Computed values

NaLi₃Cl₂I₂ (#5) | DFT (PBEsol) | mean high-frequency relative permittivity: 2.896 | long-wavelength index of refraction (isotropic average): 1.702
BaSrMg2SeS3 (Pmm2) | DFT (PBEsol) | mean high-frequency relative permittivity: 5.335 | long-wavelength index of refraction (isotropic average): 2.310
SrCaPbSnO₆ (#7) | r2SCAN meta-GGA | mean high-frequency relative permittivity: 4.732 | long-wavelength index of refraction (isotropic average): 2.175
Mg2AgInSe4 (I-42m), at 4 GPa | r2SCAN+D4 | mean high-frequency relative permittivity: 5.619 | long-wavelength index of refraction (isotropic average): 2.370
KLi₂Sb (#166) | DFT (PBEsol) (remark: doubtful) | mean high-frequency relative permittivity: 7.008 | lattice thermal conductivity at room temperature, averaged over x, y and z: 1.584 W/m·K | basal-plane (⊥ c) lattice thermal conductivity at room temperature: 2.069 W/m·K | κL along the c axis at room temperature: 0.616 W/m·K | directionally averaged lattice thermal conductivity at room temperature without isotope scattering: 1.622 W/m·K | long-wavelength index of refraction (isotropic average): 2.647
SrCaBi₂O₆ (#146), under biaxial strain of -1.5% in the (101̄0) plane | HLE16 | mean high-frequency relative permittivity: 4.246 | long-wavelength index of refraction (isotropic average): 2.061
HfSi₂GeO₈ (#35), at 4.5 GPa | DFT-LDA | mean high-frequency relative permittivity: 4.124 | long-wavelength index of refraction (isotropic average): 2.031
strontium nitride fluoride (#227) | DFT (PBEsol) | mean high-frequency relative permittivity: 4.798 | long-wavelength index of refraction (isotropic average): 2.190 | optical anisotropy Δn (ne − no): 0.000
Sr₂CdPAs (#11) | DFT (PBEsol) (remark: doubtful) | mean high-frequency relative permittivity: 10.44 | long-wavelength index of refraction (isotropic average): 3.232
double perovskite strontium aluminum tantalate | SG4 | mean high-frequency relative permittivity: 4.403 | long-wavelength index of refraction (isotropic average): 2.098 | optical anisotropy Δn (ne − no): 0.000
Cd₃AsClI₂ (#6) | DFT (PBEsol) (remark: doubtful) | mean high-frequency relative permittivity: 5.836 | long-wavelength index of refraction (isotropic average): 2.416
CsMgAuSeS (C2/m) | r2SCAN+D4 | mean high-frequency relative permittivity: 4.482 | long-wavelength index of refraction (isotropic average): 2.117
TlVN2 (Fd-3m) | SG4 (remark: doubtful) | mean high-frequency relative permittivity: 20.61 | long-wavelength index of refraction (isotropic average): 4.540
Rb₂PdSeS (#12) | DFT (PBEsol) (remark: doubtful) | mean high-frequency relative permittivity: 6.144 | long-wavelength index of refraction (isotropic average): 2.479
BeLi₂Br₄ (#121) | DFT-LDA | mean high-frequency relative permittivity: 2.946 | long-wavelength index of refraction (isotropic average): 1.716 | optical anisotropy Δn (ne − no): 0.012
CdGeBr₆ (#148) | r2SCAN meta-GGA (remark: doubtful) | mean high-frequency relative permittivity: 5.532 | long-wavelength index of refraction (isotropic average): 2.352